compound & symmetry & theory & remark & result \\
\hline
MgCo$_{8}$Ru$_{3}$ & P$\bar{3}$m1 & PBEsol & - & magnetic moment per formula unit 0.00 μB \\
MnNi$_{2}$P$_{2}$ & P$\bar{4}$m2 & r2SCAN+rVV10 & - & magnetic moment 2.4 μB/formula unit \\
Cr$_{2}$HfZr$_{2}$S$_{8}$ & C2/m & HSE06 & another spin order may be lower & magnetic moment 6.43 μB/formula unit \\
SmAlH$_{6}$ & R$\bar{3}$m & PBEsol+SOC & other calculations of this phase find no net moment & total magnetic moment per formula unit 5.0 μB \\
BaSrBi$_{6}$ & Cm & r2SCAN+rVV10 & - & total spin moment per formula unit 0.00 μB \\
In2CrTeO8 & Cmmm & r2SCAN & - & magnetic moment 0.00 μB/formula unit \\
BaAg$_{2}$IrF$_{8}$ & P2/m & SOGGA & other calculations of this phase find no net moment & magnetic moment per formula unit 0.99 μB \\
Ta3O8 & Pmma & r2SCAN & the magnetic order is undecided & total magnetic moment 1.00 μB/formula unit \\
Nb$_{4}$P$_{3}$N & P$\bar{6}$m2 & r2SCAN+rVV10 & - & total spin moment per formula unit 0.00 μB \\
Ca4CdO5 & C2/m & r2SCAN & - & total magnetic moment 0.00 μB per formula unit \\
ZrCO$_{4}$ & I$\bar{4}$2m & r2SCAN+rVV10 & - & total spin moment per formula unit 0.00 μB \\
NpAuPb & F$\bar{4}$3m & PBE & - & net moment 0.00 μB/formula unit \\
Al2Te3 & P21/m & r2SCAN+rVV10 & - & magnetic moment per formula unit 0.00 μB \\
YFe5P3 & Pnma & r2SCAN & - & total spin moment 0.00 μB/formula unit \\
RbGeAsI6 & R3 & r2SCAN & - & net moment m per formula unit 0.00 μB \\
beta-BaZn$_{2}$As$_{2}$ & I4/mmm & r2SCAN+rVV10 & - & net moment per formula unit 0.00 μB \\
SrCa$_{2}$AsN & Pnma & r2SCAN & - & net moment per formula unit 0.00 μB \\
CrI3 & R-3 & r2SCAN+U+rVV10 & - & magnetic moment 3.0 μB/formula unit \\
AcHg$_{6}$ & P4/mmm & r2SCAN & - & magnetic moment per formula unit 0.00 μB \\
V$_{2}$CTe & P6$_{3}$/mmc & PBEsol & - & net moment m per formula unit 0.00 μB \\
Eu$_{2}$Cu$_{3}$Si$_{5}$ & Ibam & PBE+U & another spin order may be lower & total spin moment per formula unit 13.92 μB \\
manganese dioxide & Pa$\bar{3}$ & r2SCAN & - & total magnetic moment 0.00 μB per formula unit \\
Ba3V2O7 & P21/m & r2SCAN & - & total magnetic moment 0.00 μB/formula unit \\
GeSiSbP3 & Pnma & r2SCANh & - & net magnetic moment 0.00 μB per formula unit \\
sodium ferrite & P31c & r2SCAN & - & total magnetic moment 0.00 μB per formula unit \\
SrMn$_{2}$P$_{2}$ & P$\bar{3}$m1 & r2SCAN+rVV10 & - & total magnetic moment 0.00 μB per formula unit \\
W$_{2}$VS$_{5}$Te & P3m1 & r2SCAN & another spin order may be lower & magnetic moment per formula unit 0.90 μB \\
BiRh$_{3}$S$_{6}$ & P2$_{1}$/c & r2SCAN+rVV10 & - & magnetic moment 0.00 μB/formula unit \\
Mn$_{2}$Sc$_{2}$S$_{5}$ & P2/m & r2SCAN & - & net magnetic moment 0.00 μB per formula unit \\
NiAs-type titanium monoselenide & - & r2SCAN & - & total magnetic moment 0.00 μB per formula unit \\
ZrFeAl & Amm2 & r2SCAN & the magnetic order is undecided & net magnetic moment 0.49 μB/formula unit \\
PdCo$_{2}$ & P$\bar{3}$m1 & PW91 & - & net moment 3.79 μB/formula unit \\